AuIn3As2Te2 (P-4m2, no. 115) by r2SCAN+rVV10 → magnetic moment 0.00 μB/atom
Zn2VN3 (Cmc21, no. 36), 300 K by r²SCAN → cubic forces at classical thermal displacements percent of harmonic 16, four phonon percent of heat carrying phonons scattering 6, tunnelling percent of conductivity 1
BaLaAuTeS2 (Cmcm, no. 63) by r2SCAN+rVV10 → band centre from the valence band top (filled shells, S 3p) -2.67 eV
Cu2HgSnS4 (I-42m, no. 121), (001)-plane biaxial strain: -3% by PET-OMat-S (machine-learned potential) → energy relative to the unstrained cell 8.901 meV/atom, mean in-plane stress, positive in tension -2.196 GPa